* orthorhombic Ti4TaNb2Al9 in Pmmm: PET-OMat-S (machine-learned potential) conventional cell volume (Z = 1) 262.2 Å³
* monoclinic Ca2Sc3Se6 in C2/m: r2SCAN meta-GGA conventional cell volume (22 atoms) 536.7 Å³
* Li7Ti2S6 in R-3: r2SCAN meta-GGA conventional cell volume (hexagonal axes, 45 atoms) 706.5 Å³
* tetragonal ZrTiPt in I4mm: DFT-LDA conventional cell volume (6 atoms) 101.9 Å³